Simulation summary

## La8As4Se3S (R-3m)
r2SCAN results
maximum phonon energy: 25 meV

## ZrPd2 (No. 139)
r2SCAN results
maximum phonon energy: 28 meV

## Sc4PdPt2Zn (R-3m)
r2SCAN results
maximum phonon energy: 35 meV

## Pt3In7 (No. 229)
r2SCAN results
maximum phonon energy: 24 meV

## CaPdZnSi2 (No. 119)
r2SCAN results
maximum phonon energy: 53 meV

## Sr7Bi3O2 (No. 139)
PBEsol + spin-orbit coupling results
maximum phonon energy: 43 meV

## Zr3Rh4 (No. 148)
r2SCAN results
maximum phonon energy: 28 meV

## YRh4Ge6 (No. 121)
r2SCAN results
maximum phonon energy: 37 meV